First-principles data

- LiCrSnS4 (Imma): r2SCAN formation energy -0.98 eV per atom